Task: estimate the HSE06 hybrid DFT result for Hf2N2Po (Immm).
Answer: unit cell volume (Z = 2) 197.6 Å³ and volume per atom 19.76 Å³

Q: What does revPBE give for double perovskite cesium sodium iron chloride (Fm-3m)?
A: The unit cell volume is 1259 Å³ and the number of formula units Z is 4.

Q: What does r2SCAN meta-GGA give for tetragonal Ni2 P2 U1 (P4/nmm)?
A: The cell volume V is 143.5 Å³ and the number of atoms in the cell is 10.

Q: What does r2SCAN+U give for orthorhombic Ni1 O4 V1 Zn1 (Imma)?
A: The unit cell volume (Z = 4) is 290.6 Å³.

Q: What does r2SCAN meta-GGA give for rhombohedral As1 Ca2 Lu1 O6 (R-3)?
A: The volume of the conventional unit cell (hexagonal axes) is 357.0 Å³ and the number of atoms in the cell is 30.

Q: What does r2SCAN meta-GGA give for trigonal Na1 Sc1 Te2 (P-3m1)?
A: The volume of the conventional unit cell is 116.3 Å³ and the number of atoms in the cell is 4.

Q: What does PET-OMat-S (machine-learned potential) give for orthorhombic Cr1 N2 Nb1 (Imma)?
A: The cell volume is 319.9 Å³, the number of atoms in the cell is 32 and the volume per atom is 9.996 Å³.

Q: What does HSEsol give for monoclinic Ba2 O11 Te2 V2 (P21/m)?
A: The unit cell volume (Z = 2) is 537.5 Å³ and the volume per atom is 15.81 Å³.

Q: What does r2SCAN+rVV10 give for BaAc7Sb5Te2Se (R3m)?
A: The volume of the conventional unit cell (hexagonal axes, Z = 3) is 1826 Å³.

Q: What does PET-OMat-S (machine-learned potential) give for cubic Cd3 Nb1 (Pm-3m)?
A: The volume of the conventional unit cell is 80.37 Å³ and the number of formula units Z is 1.

Task: estimate the DFT (PBEsol) result for orthorhombic Cu2 O2 Sn1 Te1 (Imm2) (remark: doubtful: it relaxed to a cell whose proportions differ from the given one's by over 8%).
Answer: unit cell volume 197.7 Å³, number of formula units Z 2 and volume per atom 16.47 Å³

Task: estimate the r2SCAN meta-GGA result for D022 MoNi3 (I4/mmm).
Answer: cell volume V 92.48 Å³ and number of atoms in the cell 8